First-principles data

TlHg2TcCl8 [P-1] | r2SCAN+rVV10 shifted to the HSE06 gap | theoretical absorption onset relative to the band gap: 0.02 eV | direct optical absorption onset E_onset at 10 μm⁻¹: 1.98 eV | maximum theoretical PV efficiency for a 0.5-micrometer-thick absorber (direct absorption only): 20.2 %